{"compound": "amorphous B49H30N21 (ρ = 2.272 g/cm³)", "method": "r2SCAN+rVV10", "remark": "a learned potential made the glass", "harmonic heat capacity (100 K) [J/(g K)]": 0.156, "harmonic heat capacity (150 K) [J/(g K)]": 0.352, "harmonic heat capacity (200 K) [J/(g K)]": 0.582, "harmonic heat capacity (250 K) [J/(g K)]": 0.821, "harmonic heat capacity (300 K) [J/(g K)]": 1.05, "harmonic heat capacity (400 K) [J/(g K)]": 1.44}
{"compound": "amorphous Ti37Hf32Al31 oxide", "method": "r2SCAN+rVV10", "remark": "a learned potential made the glass", "harmonic heat capacity (100 K) [J/(g K)]": 0.159, "harmonic heat capacity (150 K) [J/(g K)]": 0.257, "harmonic heat capacity (200 K) [J/(g K)]": 0.338, "harmonic heat capacity (250 K) [J/(g K)]": 0.402, "harmonic heat capacity (300 K) [J/(g K)]": 0.449, "harmonic heat capacity (400 K) [J/(g K)]": 0.512}
{"compound": "amorphous (Ta2O5)0.484(TiO2)0.413(La2O3)0.103", "method": "r2SCAN+rVV10", "remark": "a learned potential made the glass", "harmonic heat capacity (500 K) [J/(g K)]": 0.404, "harmonic heat capacity (600 K) [J/(g K)]": 0.418}
{"compound": "amorphous (HfO2)0.667(Ta2O5)0.093(ZrO2)0.186(PbO)0.055", "method": "r2SCAN+rVV10", "remark": "a learned potential made the glass", "harmonic heat capacity (100 K) [J/(g K)]": 0.124, "harmonic heat capacity (150 K) [J/(g K)]": 0.183, "harmonic heat capacity (200 K) [J/(g K)]": 0.229, "harmonic heat capacity (250 K) [J/(g K)]": 0.264, "harmonic heat capacity (300 K) [J/(g K)]": 0.289, "harmonic heat capacity (400 K) [J/(g K)]": 0.322}
{"compound": "amorphous W58Ta5B37 (at.%)", "method": "r2SCAN meta-GGA", "remark": "a learned potential made the glass", "harmonic heat capacity (100 K) [J/(g K)]": 0.0981, "harmonic heat capacity (150 K) [J/(g K)]": 0.126, "harmonic heat capacity (200 K) [J/(g K)]": 0.146, "harmonic heat capacity (250 K) [J/(g K)]": 0.160, "harmonic heat capacity (300 K) [J/(g K)]": 0.170, "harmonic heat capacity (400 K) [J/(g K)]": 0.184}
{"compound": "amorphous Fe68Zr14B18 (at.%)", "method": "r2SCAN meta-GGA", "remark": "a learned potential made the glass", "harmonic heat capacity (500 K) [J/(g K)]": 0.449, "harmonic heat capacity (600 K) [J/(g K)]": 0.456}
{"compound": "amorphous Si37Te63 (at.%)", "method": "r2SCAN+rVV10", "remark": "a learned potential made the glass", "harmonic heat capacity (100 K) [J/(g K)]": 0.175, "harmonic heat capacity (150 K) [J/(g K)]": 0.209, "harmonic heat capacity (200 K) [J/(g K)]": 0.231, "harmonic heat capacity (250 K) [J/(g K)]": 0.244, "harmonic heat capacity (300 K) [J/(g K)]": 0.252, "harmonic heat capacity (400 K) [J/(g K)]": 0.261}
{"compound": "amorphous Sb25Ge13Se37Te25", "method": "r2SCAN+rVV10", "remark": "a learned potential made the glass", "harmonic heat capacity (500 K) [J/(g K)]": 0.244, "harmonic heat capacity (600 K) [J/(g K)]": 0.245}
{"compound": "amorphous ZnO–In2O3 (76.5 mol% ZnO, 23.5 mol% In2O3)", "method": "r2SCAN+rVV10", "remark": "a learned potential made the glass", "harmonic heat capacity (100 K) [J/(g K)]": 0.203, "harmonic heat capacity (150 K) [J/(g K)]": 0.287, "harmonic heat capacity (200 K) [J/(g K)]": 0.351, "harmonic heat capacity (250 K) [J/(g K)]": 0.395, "harmonic heat capacity (300 K) [J/(g K)]": 0.427, "harmonic heat capacity (400 K) [J/(g K)]": 0.465}
{"compound": "amorphous Sn56Mg23Zn16W5 oxide", "method": "r2SCAN+rVV10", "remark": "a learned potential made the glass", "harmonic heat capacity (100 K) [J/(g K)]": 0.174, "harmonic heat capacity (150 K) [J/(g K)]": 0.263, "harmonic heat capacity (200 K) [J/(g K)]": 0.333, "harmonic heat capacity (250 K) [J/(g K)]": 0.385, "harmonic heat capacity (300 K) [J/(g K)]": 0.424, "harmonic heat capacity (400 K) [J/(g K)]": 0.473}
{"compound": "amorphous Si45C23H21N11 (ρ = 2.408 g/cm³)", "method": "r2SCAN+rVV10", "remark": "a learned potential made the glass", "harmonic heat capacity (500 K) [J/(g K)]": 1.09, "harmonic heat capacity (600 K) [J/(g K)]": 1.16}
{"compound": "amorphous SnO2–In2O3–Ga2O3 (63.9 mol% SnO2, 27.2 mol% In2O3, 8.8 mol% Ga2O3)", "method": "r2SCAN+rVV10", "remark": "a learned potential made the glass", "harmonic heat capacity (100 K) [J/(g K)]": 0.163, "harmonic heat capacity (150 K) [J/(g K)]": 0.240, "harmonic heat capacity (200 K) [J/(g K)]": 0.300, "harmonic heat capacity (250 K) [J/(g K)]": 0.345, "harmonic heat capacity (300 K) [J/(g K)]": 0.377, "harmonic heat capacity (400 K) [J/(g K)]": 0.419}